Simulation summary

Calculations on SrCa3Sn4O12 in Pm with r²SCAN yield a volume of 12.6 A^3/atom.
Calculations on LaRhSi in P2₁3 with r²SCAN yield a maximum phonon frequency of 385 cm^-1, a centroid of the phonon DOS of 173 cm^-1, a Debye temperature from the mean lattice vibrational frequency of 332 K, a largest phonon band gap of 146 cm^-1, a vibrational energy at 0 K of 32.2 meV atom⁻¹ and a heat capacity per unit mass at constant volume and 298 K of 0.256 kJ/(kg K).
Calculations on hexagonal diamond Si in P63/mmc (-0.5% uniaxial strain along [0001]) with PBEsol yield a lowest zone-center optical phonon frequency (negative if imaginary) of 91.27 cm^-1, a directionally averaged lattice thermal conductivity κL at 300 K of 102.5 W/(m K), a phonon thermal conductivity perpendicular to the c-axis at 300 K of 105.5 W/(m K), a lattice thermal conductivity κL along c at 300 K of 96.40 W/(m K) and a directionally averaged lattice thermal conductivity at 300 K without isotope scattering of 107.4 W/(m K). Experiment gives unstrained Si (Fd-3m) a thermal conductivity of 150 W/(m K) (bulk). Experiment gives unstrained Si (diamond, Fd-3m) a thermal conductivity of 1.48 W/(cm K) (300 K).
Calculations on CuC₄N₁₀H₁₀Cl₂ in P-1 with r²SCAN+rVV10 yield a stiffness coefficient c44 of 14.2 GPa, a stiffness coefficient c55 of 16.8 GPa, a stiffness coefficient c66 of 13.7 GPa, a stiffness coefficient c14 of 0.6 GPa, a stiffness coefficient c15 of -5.0 GPa and a stiffness coefficient c16 of -5.8 GPa.
Calculations on CrMn₂Co in P4/mmm with r²SCAN (remark: doubtful) yield a computed bandgap energy of 0.00 eV.
Calculations on Li₂MnSnS₄ in Pc with HSE06 yield a computed Eg^dir of 3.18 eV and a computed E_gap with SO coupling of 3.18 eV.
Calculations on AlBN2 in Pmc21 with r²SCAN yield a lowest zone-center optical phonon frequency (negative if imaginary) of 264.4 cm^-1, a directionally averaged lattice thermal conductivity κL at 300 K of 59.72 W/(m K) and a directionally averaged lattice thermal conductivity at 300 K without isotope scattering of 60.72 W/(m K).
With r²SCAN+U, we obtain for Cu2PtO4 in C2/m a mean local plus induced spin moment per Cu atom of 1 Bohr magnetons.